PdPt$_2$Sb$_2$ in R$\bar{3}$m was studied in r²SCAN, where its cell volume (hexagonal axes, 15 atoms) equals 299.1 Å³.

Within r²SCAN, B$_{12}$H$_9$Mg in Cm is found to have a cell volume of 1028 Å³ and a number of atoms in the cell of 88.

Ca$_2$O$_8$Pt$_3$ in R$\bar{3}$m was studied in PBE, where its cell volume (hexagonal axes, 39 atoms) equals 529.6 Å³.

Within SevenNet-l3i5 (machine-learned potential), Co$_5$Fe$_3$ in Amm2 is found to have a cell volume (Z = 2) of 178.8 Å³.

Cl$_8$Cu$_2$NiRb in P$\bar{3}$ was studied in r2SCAN+U+rVV10, where its cell volume (Z = 1) equals 273.6 Å³.

KS$_6$SbTe$_2$ in R3 was studied in r2SCAN+rVV10, where its cell volume (hexagonal axes) equals 859.2 Å³ and its number of formula units Z equals 3.

Within HSE06, Se$_4$SnZn$_2$ in P$\bar{4}$2m is found to have a cell volume (7 atoms) of 181.3 Å³.

In$_4$LuNi$_2$Y in Amm2 was studied in MACE-MPA-0 (machine-learned potential), where its cell volume equals 328.4 Å³ and its number of formula units Z equals 2.